Computed values

FeCoPtNi [Pmm2]; vdW-DF-C09 (remark: another spin order may be lower); total spin moment: 5.44 μB/formula unit